First-principles data

According to PBE+D3, BaEu2ZnO5 (Pnma, No. 62) has a magnetic moment of 12.00 μB/formula unit.

At the DFT-r2SCAN level, HfNi6Zn (P-6m2, No. 187) (remark: another spin order may be lower) shows a magnetic moment of 0.90 μB/formula unit.

At the DFT-PBE level, RbAu (F-43m, No. 216) shows a magnetic moment of 0.00 μB/formula unit.

At the DFT-r2SCAN level, Tb2Ta2C3 (C2/m) (remark: 4f moments left out) shows a magnetic moment of 0.00 μB/formula unit.

According to r2SCAN+rVV10, Hg3BeSe4 (P-43m, No. 215) has a magnetic moment of 0.00 μB/formula unit.

According to DFT-r2SCAN, CdGa2SnP4 (P-42m, No. 111) has a magnetic moment of 0.00 μB/formula unit.

At the DFT-r2SCAN level, Rb2Ag2F13 (C2) shows a magnetic moment of 1.00 μB/formula unit.

According to DFT-r2SCAN, Mn4AlB5 (Pmmm, No. 47) has a magnetic moment of 0.00 μB/formula unit.

At the DFT-r2SCAN level, SrCaAg (C2/m, No. 12) shows a magnetic moment of 0.00 μB/formula unit.

According to DFT-r2SCAN, Zr3Ti2Co3 (Cmcm, No. 63) has a magnetic moment of 0.00 μB/formula unit.

According to DFT-HSE06, ZrFe2OsB2 (Cmmm) (remark: another spin order may be lower) has a magnetic moment of 4.86 μB/formula unit.

At the DFT-HSE06 level, CuHf2N3 (Cmcm, No. 63) shows a magnetic moment of 0.00 μB/formula unit.

At the DFT-r2SCAN level, MgAuGa (F-43m, No. 216) shows a magnetic moment of 0.00 μB/formula unit.

According to DFT-r2SCAN, CaLa3O4Se3 (Amm2, No. 38) has a magnetic moment of 0.00 μB/formula unit.

According to DFT-HSE06, wollastonite-1A (CaSiO3) has a magnetic moment of 0.00 μB/formula unit.

At the DFT-PBE level, Ta5AlGe2 (I4/mcm, No. 140) shows a magnetic moment of 0.00 μB/formula unit.